When a vacancy of Cd next to a vacancy of Te in zinc-blende CdTe (F-43m) is calculated with hybrid DFT (HSE06) (remark: shallow levels aren't counted), the most positive stable charge state is 2 e and the minimum stable charge is 0 e.
We ran BEEF-vdW on GaLuO3 (Pm-3m, No. 221) (remark: without LO-TO splitting) and found that its highest phonon wavenumber at q = 0 (without LO–TO splitting) is 727 1/cm.
We ran rev-vdW-DF2 on B5N3PAs (Imm2, No. 44) and found that its computed energy band gap is 0.49 eV.
We ran r²SCAN with the coupling to phonons on ZnTi6Mg2 (I4/mmm, No. 139) (spin-orbit: if heavy) and found that its Sommerfeld coefficient γ (r2SCAN, SOC-corrected where applicable) is 28.37 mJ/(mol K²).
We ran DFT (r2SCAN) on AlNbO4 (Pbcn) (at 300 K) and found that its cubic anharmonic force as a percentage of the harmonic force at classical thermal displacements is 13, its percentage contribution of four-phonon processes to the scattering of heat-carrying phonons is 10 and its 100 × κ_C/(κ_P + κ_C) is 14.
When the neutral point defect V_Pt in PtFe2 (Pnma, No. 62) (24 atoms/cell) is calculated with DFT (r2SCAN), the mean outward relaxation of the nearest neighbours around the defect is -0.043 Å and the greatest distance moved by any host atom is 0.117 Å.
When Y2LiO2N (R3m, No. 160) is calculated with r²SCAN+rVV10, the density is 4.70 g/cm^3, the decomposition energy (negative if stable) is 57 meV/atom and the atomisation energy per atom is 6.23 eV atom⁻¹.
When cubic HfN(100) with an A15 W(100) overlayer is calculated with r²SCAN+rVV10, the work per unit area to separate the interface into two free surfaces is 3.40 J/m^2, the minimum interfacial distance is 2.30 Å and the contact potential difference V_CPD is 2.92 eV.
We ran SevenNet-l3i5 (machine-learned potential) on Al4NiTi (Amm2, No. 38) and found that its bulk modulus is 120 GPa.
When the Cr3Se4 homobilayer is calculated with r²SCAN+rVV10, the k_n is 56.7 GPa/nm, the in-plane interlayer spring constant per unit area (k_∥) is 19.0 GPa/nm and the z_min(upper-layer nuclei) − z_max(lower-layer nuclei) is 3.013 Å.
When Al13Ta2Hf2NaSi (P4/nmm, No. 129) is calculated with DFT (r2SCAN), the enthalpy of formation is -0.35 eV atom⁻¹.
When CsScSe4 (P4/nbm) is calculated with r²SCAN+rVV10 shifted to the HSE06 gap, the computed onset–gap separation (E_onset − E_gap) is 1.33 eV, the E_onset (direct absorption, α = 10/μm) is 2.38 eV, the optical absorption coefficient for vertical transitions at a wavelength of 589 nm is 0.023 per μm and the ideal solar cell efficiency for a 0.5 μm thick absorber with direct absorption only is 5.5 %.
We ran DFT (r2SCAN) on HfTl2Te3O12 (R-3m, No. 166) and found that its V_zz at the Te nucleus is -17.0 ×10²¹ V/m² and its quadrupole asymmetry parameter for tellurium is 0.31.
We ran DFT (r2SCAN) on MgAgAs-type NiLuSb and found that its mean on-site interatomic force constant (IFC) for Lu is 152 N/m, its mean on-site interatomic force constant (IFC) for Ni is 108 N/m and its mean on-site interatomic force constant (IFC) for Sb is 155 N/m.
When Pr4Si3S12 (R3c, No. 161) is calculated with DFT (r2SCAN), the distance between the nearest silicon and sulfur atoms is 2.11 Å and the distance between the nearest praseodymium and sulfur atoms is 2.88 Å.
We ran r²SCAN+rVV10 on Rb4K3O2I3 (Immm) and found that its ΔE_hull is 9 meV/atom, its atomisation energy per atom is 2.82 eV atom⁻¹, its density is 3.49 g/cm^3 and its energy of formation including the spin-orbit interaction is -1.465 eV atom⁻¹.
When negative charge carriers (e⁻) in ordered Hf0.5Zr0.5Se0.5S2.5 (Pm, No. 6) is calculated with r²SCAN + SOC (remark: The undoped crystal's own electrons and holes change the coefficient by 10 μV/K or more up to 10¹⁸ per cm³ at 900 K, and the second set's often at heavier doping and lower temperature too. Those values hang on the gap, and on giving electrons and holes the same relaxation time. r2SCAN usually makes a gap too narrow. HSE06 gives these bands a gap of 1.76 eV), the peak thermoelectric power factor per relaxation time at room temperature is 20 ×10¹⁰ W/(m K² s), the peak thermoelectric power factor per relaxation time at 600 K is 49 ×10¹⁰ W/(m K² s) and the peak thermoelectric power factor per relaxation time at 900 K is 76 ×10¹⁰ W/(m K² s).
When ScPdGe (P-62m) (on the lattice of TiPdGe) is calculated with AM05, the DOS within ~0.2 eV of E_F is 0.607 states/eV per atom.
When CdZnZrLu (I4/mmm, No. 139) is calculated with DFT (PBEsol), the C33 is 96.78 GPa, the C44 is 59.39 GPa, the ν_H is 0.365, the longitudinal wave velocity of the polycrystalline aggregate is 3.728 km s⁻¹, the isotropic aggregate V_S is 1.721 km s⁻¹ and the Θ_D (elastic) is 210.6 K.
We ran HSE06 + SOC on p-type carriers in MoO3 (Cmcm, No. 63) and found that its peak thermoelectric power factor per relaxation time at room temperature is 17 ×10¹⁰ W/(m K² s), its peak thermoelectric power factor per relaxation time at 600 K is 34 ×10¹⁰ W/(m K² s) and its peak thermoelectric power factor per relaxation time at 900 K is 50 ×10¹⁰ W/(m K² s).
We ran DFT (r2SCAN) on HgB4O6F2 (P-1, No. 2) and found that its distance between the nearest boron and oxygen atoms is 1.34 Å, its distance between the nearest boron and fluorine atoms is 1.41 Å and its distance between the nearest mercury and oxygen atoms is 2.16 Å.
We ran r²SCAN+rVV10 on BaMgSbF (P4/nmm) and found that its modulus of rigidity is 27 GPa and its Young modulus is 67 GPa.
We ran DFT (r2SCAN) on PuAgF5 (C2/c, No. 15) and found that its ΔE_hull is 97 meV/atom, its atomisation energy per atom is 4.54 eV atom⁻¹, its density is 7.39 g/cm^3 and its energy of formation including the spin-orbit interaction is -3.058 eV atom⁻¹.
When Ba2BiInS5 (Cmc21) is calculated with DFT (r2SCAN), the n_a is 2.642, the index of refraction for b-polarized light is 2.448 and the n (E ∥ c) is 2.405.
When WCaB4 (Pbam, No. 55) is calculated with DFT (r2SCAN), the CIE L* is 73, the a* is 0.00, the CIELAB b* (+ yellow, − blue) is 1 and the CIELAB chroma is 1.
When VTiNiS4 (Cm, No. 8) is calculated with DFT (r2SCAN), the bulk modulus is 82 GPa.
When PtMgZnSb (F-43m, No. 216) is calculated with N12-SX, the DOS within ~0.2 eV of E_F is 0.403 states/eV per atom and the average v_F is 9.392 10⁵ m/s.
We ran DFT (r2SCAN) on Co4Cu3Ge2 (P-3m1, No. 164) (remark: doubtful) and found that its C44 is 58.50 GPa, its ν_H is 0.331, its longitudinal wave velocity of the polycrystalline aggregate is 5.342 km s⁻¹, its isotropic aggregate V_S is 2.684 km s⁻¹ and its Θ_D (elastic) is 397.4 K.
We ran DFT (r2SCAN) on La2Ir4GaGe3 (P-4m2) and found that its modulus of rigidity is 48.4 GPa, its Young modulus is 132 GPa, its Poisson's ratio is 0.36, its density is 11.8 g/cm^3, its inverse volume compressibility is 159 GPa and its universal elastic anisotropy index is 0.29.
When GaCoCr2 (P4mm, No. 99) is calculated with DFT (r2SCAN), the enthalpy of formation is -0.04 eV atom⁻¹.
We ran hybrid DFT (HSE06) on Pt2NiGe (P4/mmm) and found that its magnitude of the largest Ni magnetic moment within atomic spheres is 0.94 μB.
We ran DFT (r2SCAN) on PtLaGe2 (Cmcm, No. 63) ([010] axis strained uniaxially by +1.2%) and found that its DOS within ~0.2 eV of E_F is 0.335 states/eV per atom, its strain energy E_s is 1.092 meV/atom and its stress along the uniaxial loading direction (positive for tension) is 1.358 GPa.